{"compound": "rhombohedral NiSiF6·6H2O", "space_group": "R-3", "method": "r²SCAN+U+rVV10", "magnetic moment at the Ni site [μ_B]": 1.74}
{"compound": "monoclinic In3NpCl7", "space_group": "Cm", "method": "r²SCAN+U", "magnetic moment at the Np site [μ_B]": 2.91}